{"compound": "CeNiOs2B2", "space_group": "Cmmm", "method": "r²SCAN", "total spin moment [μB per formula unit]": 0.00}